Calculated properties

r²SCAN predicts that Zn2SnSe4 (I-4) has a clamped-ion permittivity ε_∞ computed with the r2SCAN functional of 7.13.

r2SCAN+rVV10 gives a (11-20)-oriented K4CdCl6 surface (R-3c) (top layer 2 K, then 2 Cl) an outward relaxation of surface K atoms relative to the slab center of -0.27 Å.